rigid-ion Morse (force field) gives Ti$_{2}$MgNiO$_{6}$ (R3) a volume of the conventional unit cell (hexagonal axes) of 314.4 Å³ and a number of atoms in the cell of 30.
HSE06+D3 predicts that C18H10F6 (P-1) has a volume of the conventional unit cell of 350.2 Å³, a number of atoms in the cell of 34 and a volume per atom of 10.30 Å³.
DFT-LDA gives ZnCd$_{2}$CaS$_{4}$ (R3m) a volume of the conventional unit cell (hexagonal axes) of 577.1 Å³ and a number of atoms in the cell of 24.
r²SCAN gives Co$_{3}$NiO$_{7}$ (P$\bar{1}$) a volume of the conventional unit cell (Z = 2) of 190.3 Å³ and a volume per atom of 8.650 Å³.